Calculated properties

Formula  Symmetry  Theory  Maximum thickness-extensional electromechanical coupling k_t² [%]  Maximum longitudinal piezoelectric strain coefficient [pC/N]  Piezoelectric coefficient e$_{33}$ along the direction of its maximum [C m⁻²]  Largest thin-film transverse piezoelectric coefficient e31,f [C m⁻²]  Piezoelectric voltage coefficient g$_{33}$ along the direction of its maximum [mV m/N]  Maximum piezoelectric energy-harvesting FOM (e$_{31}$,f)²/(ε_0ε_r) [GPa]
SrMgCd$_2$O$_4$  Pmn2$_1$  r2SCAN  21.6  50.9  1.53  2.03  271.0  38.7